1. Ba2CrUO6 (Fm-3m): r²SCAN+U magnitude of m_s(Cr) with SOC 2.44 μ_B, magnitude of m_s(U) with SOC 0.82 μ_B
2. Fe4Rh5Au (P4/mmm): r2SCAN magnitude of m_s(Fe) with SOC 3.43 μ_B, total spin magnetization with SOC 18.54 μB per formula unit
3. Sr3OsN3 (P63/m): r2SCAN magnitude of m_s(Os) with SOC 0.54 μ_B, magnitude of m_s(N) with SOC 0.17 μ_B
4. Cs2Bi(CO3)2 (C2/m): r2SCAN magnitude of m_s(Bi) with SOC 0.17 μ_B
5. Nb2WFe (P4/mmm): r2SCAN magnitude of m_s(Nb) with SOC 0.31 μ_B, magnitude of m_s(Fe) with SOC 2.20 μ_B, total spin magnetization with SOC 1.23 μB per formula unit
6. Sr2AcCoO5 (I4/mcm): r²SCAN+U magnitude of m_s(Co) with SOC 2.75 μ_B
7. Bi2(O2)F6 (P21/c): r2SCAN magnitude of m_s(O) with SOC 0.56 μ_B
8. WRhPt4 (Pmmm): r2SCAN magnitude of m_s(Rh) with SOC 0.74 μ_B, total spin magnetization with SOC 1.12 μB per formula unit